DFT results

r2SCAN+U run on BaLaMnF7 (#19) finished: mass per unit volume = 5.26 g cm⁻³, ΔE vs. competing phases = 23 meV atom⁻¹
r2SCAN run on AuGaHfO3 (#14) finished: mass per unit volume = 10.45 g cm⁻³, ΔE vs. competing phases = 63 meV atom⁻¹, energy of cohesion = 5.97 eV/atom, DOS(EF) = 0.03 per eV per atom
r2SCAN run on W2CuSn (#129) finished: mass per unit volume = 13.32 g cm⁻³, ΔE vs. competing phases = 181 meV atom⁻¹, energy of cohesion = 5.59 eV/atom, DOS(EF) = 0.39 per eV per atom
r2SCAN run on K6Ni3Sb2P4 (#63) finished: mass per unit volume = 3.21 g cm⁻³, ΔE vs. competing phases = 63 meV atom⁻¹, energy of cohesion = 3.04 eV/atom
r2SCAN run on Sc3IrAl3Ge2 (#189) finished: mass per unit volume = 5.86 g cm⁻³, ΔE vs. competing phases = -52 meV atom⁻¹, energy of cohesion = 5.15 eV/atom, DOS(EF) = 0.27 per eV per atom
r2SCAN+rVV10 run on Ti2GeO6 (#136) finished: mass per unit volume = 4.88 g cm⁻³, energy of cohesion = 6.30 eV/atom
r2SCAN+rVV10 run on amorphous 73.6Nb2O5–7.5La2O3–7.5Ta2O5–11.3SiO2 (mol%) (remark: a learned potential made the glass) finished: mass density ρm = 4.560 g cm⁻³, Young's modulus = 66.078 GPa, average cation CN = 5.598, average bond length d_avg = 2.000 Å, per-atom formation energy = -2.934 eV/atom
r2SCAN+rVV10 run on Y2IrSe5 (#5) finished: mass per unit volume = 7.15 g cm⁻³, ΔE vs. competing phases = 231 meV atom⁻¹, energy of cohesion = 5.02 eV/atom, DOS(EF) = 0.18 per eV per atom
r2SCAN run on CsCl-type TiRe finished: mass per unit volume = 13.00 g cm⁻³, ΔE vs. competing phases = 49 meV atom⁻¹, energy of cohesion = 6.54 eV/atom, DOS(EF) = 0.71 per eV per atom
r2SCAN+rVV10 run on chalcopyrite InAlAs2 finished: mass per unit volume = 4.81 g cm⁻³, energy of cohesion = 3.61 eV/atom
r2SCAN+rVV10 run on Tl3InO6 (#148) finished: mass per unit volume = 9.54 g cm⁻³, ΔE vs. competing phases = 19 meV atom⁻¹, energy of cohesion = 3.74 eV/atom
r2SCAN+rVV10 run on PdGeS3 (Cmc21) finished: mass per unit volume = 4.26 g cm⁻³; vs expt.: PdGeS3 (monoclinic): density 4.298 g/cm³ (X-ray density)
r2SCAN run on Y2Ag7O2Br7Cl2 (#139) finished: mass per unit volume = 5.92 g cm⁻³, ΔE vs. competing phases = 31 meV atom⁻¹, energy of cohesion = 3.62 eV/atom
r2SCAN+U run on AlMo2(BO3)3 (#150) finished: mass per unit volume = 4.65 g cm⁻³, ΔE vs. competing phases = 15 meV atom⁻¹
r2SCAN+rVV10 run on ScAlSe3 (#62) finished: mass per unit volume = 4.01 g cm⁻³, ΔE vs. competing phases = 18 meV atom⁻¹, energy of cohesion = 4.68 eV/atom
r2SCAN run on amorphous Zr75N25 (remark: a learned potential made the glass) finished: mass density ρm = 6.466 g cm⁻³, average coordination number = 11.03, average bond length d_avg = 2.969 Å, per-atom formation energy = -0.795 eV/atom
r2SCAN+rVV10 run on Fe2SiO3Se (I4/mmm) finished: mass per unit volume = 3.81 g cm⁻³, ΔE vs. competing phases = 120 meV atom⁻¹, energy of cohesion = 5.42 eV/atom
r2SCAN run on LaPd2Zn2 (#139) finished: mass per unit volume = 8.24 g cm⁻³, ΔE vs. competing phases = 33 meV atom⁻¹, energy of cohesion = 3.68 eV/atom, DOS(EF) = 0.46 per eV per atom
r2SCAN run on Ag2CuAsS4 (#121) finished: mass per unit volume = 4.78 g cm⁻³, energy of cohesion = 3.20 eV/atom
r2SCAN run on BeGeF6 (#148) finished: mass per unit volume = 4.15 g cm⁻³, ΔE vs. competing phases = 49 meV atom⁻¹, energy of cohesion = 4.48 eV/atom
r2SCAN+rVV10 run on amorphous 48.2Ga2O3–22.7In2O3–10.9Al2O3–18.2ZnO (mol%) (remark: a learned potential made the glass) finished: mass density ρm = 5.413 g cm⁻³, Young's modulus = 113.070 GPa, average cation CN = 4.725, average bond length d_avg = 1.961 Å, per-atom formation energy = -2.056 eV/atom
r2SCAN run on Y4MnOS6 (P63mc) finished: mass per unit volume = 4.39 g cm⁻³
r2SCAN run on In5Ga5Bi (#187) finished: mass per unit volume = 7.08 g cm⁻³
r2SCAN run on Ti3Zn2Sn (#123) finished: mass per unit volume = 6.572 g cm⁻³, average nearest-neighbour interatomic distance = 2.772 Å, lattice constant a = 2.922 Å, cell parameter along the c axis = 11.63 Å, ⟨dNN⟩ (Sn site, 12-fold coordination) = 2.987 Å
r2SCAN+rVV10 run on Zr3AsS5 (C2/m) finished: mass per unit volume = 4.09 g cm⁻³, energy of cohesion = 5.60 eV/atom
r2SCAN+rVV10 run on scheelite-type yttrium orthovanadate finished: mass per unit volume = 4.83 g cm⁻³, energy of cohesion = 6.77 eV/atom; vs expt.: YVO4 (zircon, I41/amd): density 4.25 g/cm³ (calculated from X-ray cell)
r2SCAN+rVV10 run on amorphous 54SiO2-46GeO2 (mol%) (remark: a learned potential made the glass) finished: mass density ρm = 2.829 g cm⁻³, Young's modulus = 55.326 GPa, average cation CN = 4.020, average bond length d_avg = 1.678 Å, per-atom formation energy = -2.397 eV/atom
r2SCAN+rVV10 run on a-Zr16.67Si16.67O66.67 (remark: a learned potential made the glass) finished: dens. = 3.81 g cm⁻³
r2SCAN run on Ga8As7Sb (#121) finished: mass per unit volume = 5.326 g cm⁻³, average nearest-neighbour interatomic distance = 2.467 Å, lattice constant a = 5.729 Å, cell parameter along the c axis = 22.88 Å, ⟨dNN⟩ (Ga site, 4-fold coordination) = 2.480 Å
r2SCAN run on Ag6SnBi (#25) finished: mass per unit volume = 10.27 g cm⁻³, ΔE vs. competing phases = 50 meV atom⁻¹, energy of cohesion = 2.80 eV/atom, DOS(EF) = 0.25 per eV per atom
r2SCAN run on Y3ScSi3 (#26) finished: mass per unit volume = 4.19 g cm⁻³, ΔE vs. competing phases = 13 meV atom⁻¹, energy of cohesion = 5.18 eV/atom, DOS(EF) = 0.60 per eV per atom
r2SCAN run on Li12Mg3Si4 (#220) finished: mass per unit volume = 1.47 g cm⁻³, energy of cohesion = 2.49 eV/atom, DOS(EF) = 0.084 per eV per atom